First-principles data

When Ag$_2$Na$_4$Rb$_2$SO$_3$ (No. 6) is calculated with PBE0+SOC (remark: doubtful: the cell and its end members may not have kept one structure), the mixing energy relative to RbNa$_2$AgO$_2$ and RbNa$_2$AgS$_2$ in the Pnnm structure is 16.40 meV per atom.